| Compound | Space group | Functional | Result |
|---|---|---|---|
| zinc metastannate | R3m | PET-MAD-S 1.6+D3(BJ) (machine-learned potential) | unit cell volume (hexagonal axes) 174.9 Å³; number of formula units Z 3; volume per atom 11.66 Å³ |
| magnesium cadmium zinc sulfide (MgCdZnS<sub>3</sub>) | Cm | DFT-r2SCAN | volume of the conventional unit cell (12 atoms) 269.0 Å³ |